1. SiSn (R-3m): SCAN unit cell volume (hexagonal axes, 12 atoms) 321.9 Å³
2. CdHg5Se2Te4 (Cm): optB88-vdW unit cell volume 844.1 Å³, number of formula units Z 2